Computed values

r²SCAN gives BiLa5Si2 (I4/mcm, no. 140) a net spin moment (with spin-orbit coupling) of 2.83 μB per formula unit. r2SCAN+U gives Fe5O24P6Sb (P1, no. 1) a net spin moment (with spin-orbit coupling) of 3.00 μB per formula unit. r2SCAN+U gives Ba3GaO9Pu2 (P3, no. 143) a net spin moment (with spin-orbit coupling) of 6.67 μB per formula unit. r²SCAN predicts that BiIn2Sr5 (I4/mcm, no. 140) has a net spin moment (with spin-orbit coupling) of 2.14 μB per formula unit. r²SCAN predicts that Ni12Sb3Zn (P4/mmm, no. 123) has a net spin moment (with spin-orbit coupling) of 1.08 μB per formula unit. r²SCAN predicts that AuSn2Y2 (C2/m, no. 12) has a net spin moment (with spin-orbit coupling) of 0.33 μB per formula unit. r²SCAN predicts that GaMn4Ta3 (P4/mmm, no. 123) has a net spin moment (with spin-orbit coupling) of 5.73 μB per formula unit. r²SCAN predicts that AlIr2Mn2SiTi2 (P-4m2, no. 115) has a net spin moment (with spin-orbit coupling) of 0.99 μB per formula unit. r²SCAN predicts that La5TeZn2 (I4/mcm, no. 140) has a net spin moment (with spin-orbit coupling) of 0.08 μB per formula unit. r²SCAN gives Sc2Sn (Cmcm) a net spin moment (with spin-orbit coupling) of 0.24 μB per formula unit. r2SCAN+U predicts that CaO24Ti8U3 (P-1, no. 2) has a net spin moment (with spin-orbit coupling) of 3.76 μB per formula unit.